Calculated properties

derived from G₀W₀@HSE06 run on TeSe3O9 (space group Cc, no. 9) finished: widening of HSE06's gap by G0W0 = 1.11 eV